With HSE06, as a correction to r2SCAN+rVV10, we obtain for the (100) surface of TlGaO2(OH)2 (Pnma) a surface HSE06 ionisation potential (IP) of 8.21 eV and an EA (HSE06, most stable surface) of 5.68 eV.
Calculations on the (001) face of triclinic Cs3 Cu1 Li2 Te3 (P1̄) with HSE06, as a correction to r2SCAN+rVV10 yield a surface HSE06 ionisation potential (IP) of 2.67 eV and an EA (HSE06, most stable surface) of 0.10 eV.
With HSE06, as a correction to r2SCAN+rVV10, we obtain for the (010) surface of Cu2SiSe3 (Cc) a surface HSE06 ionisation potential (IP) of 5.53 eV and a surface HSE06 electron affinity of 4.08 eV.
With HSE06, as a correction to r2SCAN+rVV10, we obtain for the (101̄2) face of trigonal Ca2 O3 V1 (P3̄m1) a surface HSE06 ionisation potential (IP) of 2.30 eV and a surface HSE06 electron affinity of -0.73 eV.